- (10-11) Cu6GeWS8 surface (P63mc, No. 186), 4 S termination above Cu2S2, from the bulk band edges: HSE surface ionisation energy 6.0 eV
- CsAgTe (P-1), (010) surface: r2SCAN+rVV10 surface ionisation energy 3.8 eV
- MgZnO2 (R-3m), (11-20) surface, ending in MgZnO2 over MgZnO2, from the bulk band edges: r²SCAN surface ionisation energy 5.6 eV
- thallium fluoride (TlF) (Pbcm, No. 57), (201) surface, Tl termination above F, from the bulk band edges: r2SCAN+rVV10 surface ionisation energy 6.0 eV
- (110) Ag2GaBSe4 surface (I-4, No. 82), Se termination above AgB, from the bulk band edges: r²SCAN surface ionisation energy 5.7 eV
- (110) La5Si3N9 surface (Cmce, No. 64), a half layer of La4N4 termination above La, from the bulk band edges: r²SCAN surface ionisation energy 3.0 eV
- (101) K2NaScO3 surface (Cmme, No. 67): r²SCAN surface ionisation energy 3.4 eV
- (10-11) La6IrO12 surface (R-3, No. 148), O termination above LaO, from the bulk band edges: HSE surface ionisation energy 6.0 eV
- (01-18) Mg9Zn2As4Te5 surface (R-3m, No. 166): r2SCAN+rVV10 surface ionisation energy 5.1 eV
- (102) BaLa2FeS5 surface (I4/mcm, No. 140), La termination above S, from the bulk band edges: r²SCAN surface ionisation energy 3.8 eV
- (010) BaAl4S7 surface (Pmn21, No. 31), BaS3 termination above 2 Al, from the bulk band edges: r²SCAN surface ionisation energy 6.4 eV
- (01-1) K2Cu3(SeO3)4 surface (P-1, No. 2), O termination above Se, from the bulk band edges: r²SCAN surface ionisation energy 5.7 eV
- (001) orthorhombic lanthanum ferrite surface (Pnma, No. 62), 2 O termination above O, from the bulk band edges: r2SCAN+U surface ionisation energy 5.7 eV
- (101) LiSr2NH2 surface (Pnma, No. 62), SrH termination above H, from the bulk band edges: r²SCAN surface ionisation energy 2.8 eV
- (001) Ba2Ag2CoO2Se2 surface (I4/mmm, No. 139), a half layer of Ag termination above Se, from the bulk band edges: r²SCAN surface ionisation energy 5.2 eV
- 1T-SnSe2 (P-3m1), (0001) surface, ending in Se over Sn, from the bulk band edges: r2SCAN+rVV10 surface ionisation energy 6.3 eV
- (11-20) ordered Rb2S0.5Se0.5 surface (R-3m, No. 166), 11.0 Å thin film: TASK surface ionisation energy 3.1 eV
- (10-1) WSiO5 surface (C2/c, No. 15), a half layer of SiO termination above O, from the bulk band edges: r²SCAN surface ionisation energy 9.4 eV
- MnGe4Se5, slab cut parallel to the (100) plane, around 9 Å in thickness: r²SCAN ionisation energy 4.3 eV
- (100) LaY3O6 surface (Ia-3, No. 206), a half layer of O termination above a half layer of Y, Y, 2 O, a half layer of O and 2 O, from the bulk band edges: r²SCAN surface ionisation energy 6.3 eV
- skutterudite Co2Ge3S3 (R-3), (11-20) surface, ending in S over Ge, from the bulk band edges: r²SCAN surface ionisation energy 4.8 eV
- urusovite CuAlO(AsO4), (10-2) surface, O termination above O, from the bulk band edges: HSE surface ionisation energy 8.6 eV
- vanadium monosulfide (VS) (Cmcm, No. 63), (100) surface, S termination above V, from the bulk band edges: HSE surface ionisation energy 5.7 eV
- (010) Ga4NbO8 surface (C2/m, No. 12), GaO1.5 (out of Ga4NbO8) termination above Ga3NbO6.5 (out of Ga4NbO8) and Ga4NbO8, from the bulk band edges: r²SCAN surface ionisation energy 4.5 eV
- Cs2HfO3 (Cmcm), (110) surface: r²SCAN surface ionisation energy 3.2 eV
- ilmenite-type ZnSnO3 (R-3), (0001) surface, ending in Zn over 3 O, from the bulk band edges: HSE surface ionisation energy 7.8 eV
- (11-1) LiSr2Al(CN2)4 surface (C2/c, No. 15), LiAl termination above 3 N, from the bulk band edges: r²SCAN surface ionisation energy 6.6 eV
- LaP7 (P21/c), (010) surface, ending in P over P, P and La, from the bulk band edges: r²SCAN surface ionisation energy 5.0 eV
- (103) La2PtO2 surface (I4/mmm, No. 139), O termination above La, from the bulk band edges: r²SCAN surface ionisation energy 3.8 eV
- (11-20) InAlNSb surface (P3m1, No. 156), 3.9 Å thin film: r²SCAN surface ionisation energy 5.3 eV
- TiVF6 (Fm-3m), (210) surface, ending in F (out of TiVF4) over half a plane of F, TiVF3 (out of TiVF4) and 2 F, from the bulk band edges: r2SCAN+U surface ionisation energy 5.5 eV
- (001) La3Y13O24 surface (C2, No. 5), YO2 termination above Y2O, YO2 and O, from the bulk band edges: r²SCAN surface ionisation energy 5.1 eV